Calculated properties

formula & symmetry & system & functional & remark & result \\
\hline
GaGeSe & R$\bar{3}$m & electrons & HSE06 with spin–orbit coupling & - & Seebeck coefficient at 300 K (doping 1e+18 per cm³) -220 μV/K; Seebeck coefficient at 300 K (doping 1e+19 per cm³) -75 μV/K \\
YSc$_3$Se$_6$ & P2$_1$/m & vacant Y site, at the chemical potential limit most favorable to the defect & r2SCAN with HSE06 band edges & - & formation energy with Fermi level at valence band top (charge +1) 1.50 eV; formation energy with Fermi level at valence band top (charge 0) 1.45 eV; formation energy with Fermi level at valence band top (charge -1) 1.48 eV; formation energy with Fermi level at valence band top (charge -2) 2.05 eV; formation energy with Fermi level at valence band top (charge -3) 2.30 eV \\
K$_2$CrI$_4$ & I4/mmm & - & HSE06 & - & calculated gap of one spin 4.48 eV \\
layered double perovskite Cs$_4$CdSb$_2$Cl$_{12}$ & - & - & r2SCAN+rVV10 & - & calculated band gap with spin-orbit coupling 2.67 eV \\
ordered Hf$_{0.5}$Zr$_{0.5}$ & Pmma & - & r2SCAN & - & bulk modulus 103 GPa \\
KNi$_2$Se$_2$ & I4/mmm & lattice parameters set to KNi$_2$S$_2$ values & r2SCAN & - & density of states within about 0.2 eV of the Fermi level 0.981 states/eV per atom; shear modulus (Hill average) 26.16 GPa; Young's modulus (Hill average) 70.66 GPa; elastic constant C11 126.1 GPa; elastic constant C12 61.70 GPa; elastic constant C13 65.38 GPa \\
FeScO$_2$Br$_2$ & Pmm2 & - & r2SCAN+U+rVV10 & - & mean electron effective mass 20.00 m_e \\
CsLaHgTe$_3$ & Cmcm & - & r2SCAN+rVV10 shifted to the HSE06 gap & - & refractive index at 589 nm (along a) 3.07; refractive index at 589 nm (along b) 2.91; refractive index at 589 nm (along c) 3.21 \\
Cd$_2$Hg$_2$Se$_3$Te & Pm & - & Stillinger-Weber (force field) & - & volume 29.2 Å³/atom \\
(100) TiS$_3$ surface & P2$_1$/m & terminated by S over S and Ti, from the bulk band edges & HSE06 & - & surface ionization energy 5.62 eV \\
Ni8Ag & I4/mmm & - & PBEsol & - & formation energy 0.11 eV/atom \\
Cs$_2$Au$_2$ThSe$_4$ & C2/m & - & r2SCAN+rVV10 shifted to the HSE06 gap & - & refractive index at 589 nm (along c) 2.69; refractive index at 589 nm (perpendicular to the bc plane) 3.02; refractive index at 589 nm (along b) 3.11 \\
CuAlSiTe4 & I-4 & - & HSE06 & - & bulk modulus 33 GPa \\
Zr$_4$MnPd$_3$ & P4/mmm & - & r2SCAN & - & bulk modulus 124 GPa \\
SrPdO(AsO$_4$) & C2/c & - & r2SCAN shifted to the HSE06 gap & - & refractive index at long wavelengths 2.82; electronic permittivity 7.97; birefringence at long wavelengths 2.180; birefringence at 589 nm 0.279; onset of direct absorption at 1 per μm 1.59 eV; calculated onset above band gap 0.12 eV \\
double perovskite Ca$_2$MgTeO$_6$ & - & - & r2SCAN & - & field gradient Vzz (Ca) -2.35 ×10²¹ V/m²; field gradient's asymmetry (Ca) 0.23; quadrupole coupling size (Ca) 2.32 MHz; highest NQR line (Ca) 0.493 MHz; field gradient Vzz (Mg) -0.21 ×10²¹ V/m²; field gradient's asymmetry (Mg) 0.60 \\
UO2Cl2 & Pnma & O vacancy, site 4c at 0.3 0.25 0.94 & r2SCAN with HSE06 band edges & further charges may be stable & zero phonon line (hole capture at charge 0) 1.77 eV; relaxation energy (hole capture at charge 0) 0.61 eV; mean phonon energy (hole capture at charge 0) 60 meV; lower bound on the Huang Rhys factor (hole capture at charge 0) 10.3; classical barrier to nonradiative capture (hole capture at charge 0) 0.55 eV; emission peak if radiative (hole capture at charge 0) 1.16 eV \\
(10$\bar{1}$0) Sr$_9$Sn$_3$O$_2$ surface & P$\bar{3}$m1 & terminated by a half-occupied layer of Sr over SrSnO, 2 Sr and SrSn, from the bulk band edges & HSE06 & - & surface electron affinity 2.00 eV \\
CrCoNi14 & Amm2 & - & r2SCAN & - & mean Bader charge (Cr) 0.78 e; mean Bader charge (Co) 0.06 e; mean Bader charge (Ni) -0.06 e \\
MgHg$_2$Se$_2$S & Cmc2$_1$ & - & r2SCAN+rVV10 & - & electron density of states mass 0.11 m_e; effective density of conduction states at 300 K 8.6e+17 per cm³; distance to the next conduction band 1.22 eV; hole mass 0.85 m_e; hole density of states mass 1.1 m_e; effective density of valence states at 300 K 2.7e+19 per cm³ \\
Sr$_6$As$_2$PN & P2$_1$/c & - & r2SCAN+rVV10 & - & nearest neighbours (Sr–N) 2.62 Å; nearest neighbours (Sr–P) 2.93 Å; nearest neighbours (Sr–As) 3.12 Å \\
Ba$_3$Ta$_2$CrO$_9$ & P$\bar{3}$m1 & - & r2SCAN & - & density of states within about 0.4 eV of the Fermi level 0.143 states/eV per atom; spin polarisation near the Fermi level -64.93 %; largest spin moment on one atom 2.316 μB \\
Pd$_6$Zn$_5$Al & Immm & - & r2SCAN & - & resistivity times mean free path along worst axis 15.7 ×10⁻¹⁶ Ω m² \\
β-CuSCN & P6$_3$mc & N-on-S antisite defect & r2SCAN with HSE06 band edges & - & transition level above valence band (0/-1) 0.96 eV; transition level below conduction band (0/-1) 2.24 eV \\